DFT results

r2SCAN gives Hf3Ti3Ge2Si [P-62m] an energy above hull of 0.0 meV/atom, a cohesive energy of 5.85 eV/atom, a states at Fermi level of 0.46 per eV per atom, an unenhanced Sommerfeld coefficient of 9.90 mJ/(mol K²), a density of 9.00 g/cm³ and a formation energy with spin-orbit coupling of -0.785 eV/atom.

r2SCAN gives Hf3Ti2Ir3 [No. 193] an energy above hull of 0.0 meV/atom, a cohesive energy of 7.13 eV/atom, a states at Fermi level of 0.91 per eV per atom, an unenhanced Sommerfeld coefficient of 17.20 mJ/(mol K²), a density of 14.36 g/cm³ and a formation energy with spin-orbit coupling of -0.914 eV/atom.

r2SCAN predicts that Zr4FeRu3 [No. 123] has an energy above hull of 28 meV/atom, a cohesive energy of 6.34 eV/atom, a states at Fermi level of 0.33 per eV per atom, an unenhanced Sommerfeld coefficient of 6.32 mJ/(mol K²) and a density of 8.81 g/cm³.

r2SCAN gives ZrCoRhIn [F-43m] an energy above hull of 0.0 meV/atom, a cohesive energy of 5.14 eV/atom, a states at Fermi level of 0.31 per eV per atom, an unenhanced Sommerfeld coefficient of 2.96 mJ/(mol K²) and a density of 9.33 g/cm³.